Simulation summary

formula	space group	system	theory	remark	result
Ti$_{4}$SnSb	I4mm, No. 107	-	r2SCAN meta-GGA	-	total magnetic moment per atom 0.00 μB per atom
δ′-SrSiO$_{3}$	P2$_{1}$/c, No. 14	$\mathrm{v_{O}}$, site multiplicity 4, Wyckoff letter e, coordinates 0.4 0.63 0.55	HSE06 hybrid DFT	further charges may be stable	ε(0/2+) − E$_{v}$ 3.59 eV; E$_{c}$ − ε(0/2+) 2.92 eV
CaMoO$_{4}$	I4$_{1}$/amd, No. 141	at T = 300 K	r2SCAN meta-GGA	-	frequency ω at which the normalized cumulative κ$_{L}$ of 100 nm grains reaches 50% 67 cm^-1; frequency ω at which the normalized cumulative κ$_{L}$ of 100 nm grains reaches 90% 232 cm^-1
ordered InAs$_{0.75}$Sb$_{0.25}$	P-4m2, No. 115	-	PET-OMAD-S (machine-learned potential)	-	formation enthalpy -0.16 eV/atom
Ca$_{2}$Sn(111) surface	Pnma, No. 62	-	r2SCAN meta-GGA	-	surface energy σ 0.70 J/m²
SrAu$_{2}$Al$_{2}$	P4/nmm, No. 129	-	r2SCAN meta-GGA	-	rms displacement of Sr along c at 298 K 0.099 Å; u$_{rms}$ of Sr perpendicular to c at 298 K 0.097 Å; rms displacement of Au along c at 298 K 0.107 Å; u$_{rms}$ of Au perpendicular to c at 298 K 0.107 Å; rms displacement of Al along c at 298 K 0.107 Å; u$_{rms}$ of Al perpendicular to c at 298 K 0.106 Å
monoclinic Li4SnRuO6	#5	-	r2SCAN shifted to the HSE06 gap	-	refractive index at 589 nm nearly normal to the ab plane 2.11; refractive index n at 27° from [010] (λ = 589 nm) 2.71; refractive index at 589 nm for light polarized at 27° to a 4.56
Ba$_{4}$AuIn	C2/c, No. 15	-	r2SCAN meta-GGA	-	partial DOS of Ba 5d states at E$_{F}$ per eV and Ba atom 0.88; partial DOS of Au 5d states at E$_{F}$ per eV and Au atom 0.028; partial DOS of In 5s states at E$_{F}$ per eV and In atom 0.024; partial DOS of In 5p states at E$_{F}$ per eV and In atom 0.93
ordered Ni$_{3}$Sb$_{0.5}$As$_{0.5}$	P4/mmm, No. 123	-	r2SCAN meta-GGA	-	ratio of absorption cross-section to particle volume for a small sphere suspended in water at wavelengths of 400 to 700 nm 19 μm²/μm³; ratio of absorption cross-section to particle volume for a small sphere suspended in water at wavelengths of 700 to 1350 nm 3.0 μm²/μm³
L10 FePd	-	-	PBEsol+DMFT at 600 K with a fixed double counting, paramagnetic	-	paramagnetic DMFT band gap 0.0 eV; largest single-axis instantaneous local moment from dynamical mean-field theory 2.93 μB; largest long-lived local moment along one axis in paramagnetic DMFT 2.77 μB
In4BSb5	Imm2	+1% biaxial strain in the (001) plane, other dimensions held	DFT (PBEsol)	without LO-TO splitting	ω$_{max}$(Γ) 515 cm^-1
amorphous Tb1O1.29N0.14 on Si3Ge	-	-	r2SCAN meta-GGA	a learned potential made the glass; this method failed its lab check	volumetric mass density of the gate dielectric 7.722 g cm⁻³; gate dielectric optical permittivity ε$_{opt}$ 4.111
NbV$_{3}$Mo$_{2}$Si$_{2}$	Pmm2, No. 25	+1.5% [010] uniaxial strain, lateral dimensions fixed	HSE06 hybrid DFT	-	theoretical band gap 0.00 eV
ZrHfRu	I4mm	-	DFT-LDA	-	DOS within ~0.2 eV of E$_{F}$ 1.005 states/eV per atom; average v$_{F}$ 3.127 10⁵ m/s
AlSbO3	R-3	-	r2SCAN+rVV10	-	theoretical SOC-corrected minimum direct gap 3.88 eV
SbPS	P1, No. 1	-	r2SCAN+rVV10	-	P–S nearest-neighbor distance 2.12 Å; smallest phosphorus–phosphorus separation d$_{min}$ 2.23 Å; Sb–S nearest-neighbor distance 2.46 Å
CuMg30AlO32	P4/mmm	-	HSE06 hybrid DFT	-	volumetric mass density 3.73 g cm⁻³; energy above the convex hull of competing phases 22 meV atom⁻¹
B$_{6}$P$_{5}$As	Cm, No. 8	neutral $\mathrm{v_{P}}$ (site 4 of 5), 24-atom cell, chemical potentials of the pure elements	DFT (PBEsol)	doubtful: the cell, or its vacuum, may be too small for this result	defect formation energy 4.82 eV
Sc$_{3}$IrO$_{6}$	R-3, No. 148	at T = 600 K	r2SCAN meta-GGA	-	median mean free path of heat-carrying phonons 27 nm; median heat-carrier speed 3.1 km/s; median phonon scattering time for heat-carrying modes 7.7 ps
Nb$_{2}$P$_{4}$O$_{15}$(001) surface	P2$_{1}$, No. 4	terminated by O over 2 O, from the bulk band edges	r2SCAN meta-GGA	-	surface electron affinity 4.89 eV
EuAu$_{3}$(CN)$_{6}$·3H$_{2}$O	P6$_{3}$/mcm, No. 193	-	r2SCAN+rVV10	-	N(E$_{F}$) including spin-orbit coupling 0.28 per eV per atom
Cs$_{3}$LiU$_{2}$Se$_{6}$	C2/m, No. 12	-	r2SCAN+rVV10	-	magnitude of the spin contribution to the uranium magnetic moment in the presence of SOC 1.89 μB; total spin mag. moment incl. SO coupling 3.77 μB per formula unit
SrRhGa$_{4}$	Pmma, No. 51	-	r2SCAN meta-GGA	-	R at λ = 450 nm 60 %; R at λ = 550 nm 59 %; R at λ = 633 nm 59 %; R at λ = 650 nm 59 %
a-(SiO$_{2}$)$_{0.645}$(GeO$_{2}$)$_{0.262}$(Al$_{2}$O$_{3}$)$_{0.093}$	-	-	r2SCAN meta-GGA	a learned potential made the glass	static dielectric constant 4.654
GeSeS	P2$_{1}$/c, No. 14	$\mathrm{Cr_{Ge}}$	HSE06 hybrid DFT	-	ε(-/0) − E$_{v}$ 1.21 eV; E$_{c}$ − ε(-/0) 1.41 eV
Rb3PtO2	Pnnm	-	r2SCAN+rVV10	-	distance to the convex hull 0.0 meV atom⁻¹; cohesion energy 3.45 eV/atom; volumetric mass density 5.48 g cm⁻³; formation enthalpy with spin-orbit coupling -1.059 eV/atom
ordered Sn$_{0.5}$Si$_{0.25}$Ge$_{0.25}$	P6$_{3}$mc, No. 186	-	MACE-MPA-0 (machine-learned potential)	-	formation enthalpy 0.09 eV/atom
Sr2MnCmO6	P21/c	-	r2SCAN+U	-	N(E$_{F}$) including spin-orbit coupling 0.34 per eV per atom
Sr4ZrTi3O12	P4/mmm	(001) surface, ending in SrO over TiO2, SrO, TiO2, SrO and ZrO2, from the bulk band edges	r2SCAN meta-GGA	-	surface electron affinity 1.56 eV
ordered SnBiTe$_{1.5}$Se$_{1.5}$	Pm, No. 6	superlattice period 1 + 1	rev-vdW-DF2	-	DOS within ~0.4 eV of E$_{F}$ 0.427 states/eV per atom
PdCrPaO$_{6}$	P-31c, No. 163	-	r2SCAN meta-GGA	-	effective mass of electrons in the (001) plane 2.2 m_e; m$_{e}$*[001] 1.9 m_e
ordered CdSe$_{0.8}$S$_{0.2}$	P3m1, No. 156	-	r2SCAN+rVV10	-	number of electrons in occupied 4d states per Cd atom 10; band center ε_4d − E$_{VBM}$ of occupied Cd states -7.89 eV; number of electrons in occupied 4p states per Se atom 5.2; band center ε_4p − E$_{VBM}$ of occupied Se states -2.04 eV; number of electrons in occupied 3p states per S atom 5.2; band center ε_3p − E$_{VBM}$ of occupied S states -2.37 eV